Calculated properties

When Sr₂GaTaO₆ in Fm3̄m, #225 is calculated with DFT (r2SCAN), the calculated density is 7.05 g/cc, the formation energy ΔEcp relative to the most competing phases is -32 meV/atom and the E_coh is 6.19 eV per atom.